Computed values

[DFT-LDA] Y2Mn3FeAl4C2 [Fmmm]: calculated band gap = 0.0 eV
[DD-RSH-CAM with spin-orbit coupling] Li5Ag4CuSc6In4O20 [C2/m]: calculated difference between the lowest direct and fundamental band gaps (E_dir − Eg) in DD-RSH-CAM = 0.06 eV
[r2SCAN+rVV10] Ni2PtTe6 (nickel platinum telluride) [C2/m]: (ρλ)_max (worst transport axis) = 20.1 ×10⁻¹⁶ Ω m²
[r2SCAN meta-GGA] CuAl intermetallic [C2/m]: ωp = 6.44 eV, root-mean-square Fermi velocity = 9.44 ×10⁵ m/s, λ × ρ0 = 12.0 ×10⁻¹⁶ Ω m², minimum plasma frequency = 5.91 eV, ωp,max = 7.21 eV, ρλ along the most favorable axis = 10.0 ×10⁻¹⁶ Ω m²
[r2SCAN meta-GGA] Ag2AuGa intermetallic [Pnma]: EFG tensor eigenvalue Vzz for Ag = -3.68 ×10²¹ V/m², EFG asymmetry parameter η at the Ag site = 0.72, EFG tensor eigenvalue Vzz for Ga = -8.34 ×10²¹ V/m², EFG asymmetry parameter η at the Ga site = 0.78, magnitude of the Ga quadrupole coupling constant = 34.5 MHz, highest-frequency Ga NQR line = 18.9 MHz
[MACE-MPA-0 (machine-learned potential)] Mg3Hg4S5Se2 [R3m]: lowest optical phonon frequency at Γ (imaginary shown as negative) = 18.51 cm^-1
[r2SCAN+rVV10] KAuTe2 (potassium gold telluride) [P4/mbm]: EFG tensor eigenvalue Vzz for K = 0.079 ×10²¹ V/m², EFG asymmetry parameter η at the K site = 0.00, magnitude of the K quadrupole coupling constant = 0.115 MHz, highest-frequency K NQR line = 0.058 MHz, EFG tensor eigenvalue Vzz for Te = -56.3 ×10²¹ V/m², EFG asymmetry parameter η at the Te site = 0.01
[r2SCAN meta-GGA] Sr2PtGeN [P2_1/m]: ωp = 3.01 eV, root-mean-square Fermi velocity = 4.72 ×10⁵ m/s, λ × ρ0 = 27.6 ×10⁻¹⁶ Ω m², minimum plasma frequency = 1.22 eV, ωp,max = 4.71 eV, ρλ along the most favorable axis = 12.1 ×10⁻¹⁶ Ω m²
[r2SCAN meta-GGA] ZnAl2Si2 [Pmma]: formation energy from the elements = 0.0 eV atom⁻¹
[MACE-MPA-0 (machine-learned potential)] V3Si5C8 [P3m1]: lowest optical phonon frequency at Γ (imaginary shown as negative) = 65.68 cm^-1
[r2SCAN meta-GGA] Rb2KTbF6 (rubidium potassium terbium fluoride) [P2_1/c]: effective mass of electrons = 0.54 m_e
[r2SCAN with HSE06 band edges] Sc(TeO3)F [Pnna], H in an interstitial position: zero-phonon energy for hole capture at a centre of charge 0 = 3.19 eV, structural relaxation energy after a defect of charge 0 captures a hole = 1.63 eV, average phonon energy for hole capture in charge state 0 = 51 meV, lower bound on the Huang–Rhys factor S for hole capture in charge state 0 = 31.9, ΔEb (classical, nonradiative hole capture, q = 0) = 0.37 eV, photoluminescence peak energy for radiative recombination of a valence-band hole with the defect in charge state 0 = 1.56 eV
[r2SCAN meta-GGA] Cd2BeO3 [Cmc21], (110) surface, ending in O over CdBeO: vertical relaxation of surface oxygen (negative towards the centre of the slab) = -0.14 Å
[r2SCAN meta-GGA] Co2Ni3 [R-3m]: bulk elastic modulus = 222 GPa
[derived from AMSET without the carriers' screening of phonons (r2SCAN's bands fitted to HSE06's, with spin-orbit coupling), and from the phonons' Boltzmann equation (r2SCAN)] NaInSn3Ge2 (sodium indium tin germanide) [P2_12_12], temperature: 300: maximum n-type thermoelectric figure of merit at 300 K using the computed κL = 0.53
[r2SCAN meta-GGA] Tl2VSe2F [P21/m]: effective hole mass 7° away from the [101] direction = 0.94 m_e, mh* along b = 1.4 m_e, effective hole mass 25° away from the [10−1] direction = 4.2 m_e